Calculated properties

LaSbS2Br2 (P21/c) was studied in r2SCAN+rVV10, where its theoretical 1L band gap equals 2.73 eV, its theoretical minimum direct band gap of the monolayer equals 2.73 eV and its theoretical Eg (monolayer, with SOC) equals 2.64 eV. Within HSE06, AuSBr (P21/c) is found to have a theoretical 1L band gap of 2.11 eV. Within HSE06, ThTe3 (P21/m) is found to have a theoretical 1L band gap of 1.33 eV. rhombohedral PaNBr (R-3m, no. 166) was studied in HSE06, where its theoretical 1L band gap equals 0.87 eV. trigonal Li2UCl6 (P-31c, no. 163) was studied in r2SCAN+rVV10, where its theoretical 1L band gap equals 1.10 eV and its theoretical monolayer minimum same-spin direct bandgap equals 1.11 eV. monoclinic TlAg2IrBr8 (P2/m, no. 10) was studied in HSE06, where its theoretical 1L band gap equals 1.26 eV. Within r2SCAN+rVV10, trigonal K2Pt(OH)6 (P-3, no. 147) is found to have a theoretical 1L band gap of 3.66 eV and a theoretical Eg (monolayer, with SOC) of 3.44 eV. triclinic AuSnF6 (P-1, no. 2) was studied in r2SCAN+rVV10, where its theoretical 1L band gap equals 1.54 eV, its theoretical minimum direct band gap of the monolayer equals 1.57 eV and its theoretical Eg (monolayer, with SOC) equals 1.41 eV. Within HSE06, triclinic BaBi2F12 (P-1, no. 2) is found to have a theoretical 1L band gap of 5.21 eV. Within HSE06, Ca2PbBr6 (C2/m) is found to have a theoretical 1L band gap of 4.56 eV. Within HSE06, GdHBr2 (P63/mmc) is found to have a theoretical 1L band gap of 4.98 eV. Within r2SCAN+rVV10, monoclinic Cu2PuBr8 (C2/m, no. 12) is found to have a theoretical 1L band gap of 0.38 eV, a theoretical monolayer minimum same-spin direct bandgap of 0.45 eV and a theoretical Eg (monolayer, with SOC) of 0.53 eV. monoclinic MgGeBr4 (C2/m, no. 12) was studied in r2SCAN+rVV10, where its theoretical 1L band gap equals 3.08 eV and its theoretical minimum direct band gap of the monolayer equals 3.43 eV. Within HSE06, triclinic SbSeS5 (P1, no. 1) is found to have a theoretical 1L band gap of 2.81 eV. Within HSE06, monoclinic CuGa2(SeO3)4 (P2_1/c, no. 14) is found to have a theoretical 1L band gap of 4.22 eV. monoclinic PTeSe3 (P2_1/c, no. 14) was studied in HSE06, where its theoretical 1L band gap equals 1.94 eV. Within HSE06, monoclinic MgInF3 (C2/m, no. 12) is found to have a theoretical 1L band gap of 3.80 eV. Within HSE06, trigonal AlGeSe3 (P-31m, no. 162) is found to have a theoretical 1L band gap of 2.67 eV. Within HSE06, SrHI (P4/nmm) is found to have a theoretical 1L band gap of 4.97 eV. Within r2SCAN+rVV10, monoclinic NbIrSe4 (Cm, no. 8) is found to have a theoretical 1L band gap of 0.65 eV, a theoretical minimum direct band gap of the monolayer of 0.75 eV and a theoretical Eg (monolayer, with SOC) of 0.52 eV.